First-principles data

[r2SCAN meta-GGA] trigonal TlFeNpO6 (No. 163): ΔE to next VB (same spin) = 0.00 eV
[r2SCAN+U] rhombohedral Mg2FeAsO6 (No. 146): ΔE to next VB (same spin) = 0.01 eV
[r2SCAN meta-GGA] Na2MnS3 (C2/m): ΔE to next VB (same spin) = 0.00 eV
[r2SCAN meta-GGA] monoclinic SrAuTeO6 (No. 5): ΔE to next VB (same spin) = 0.85 eV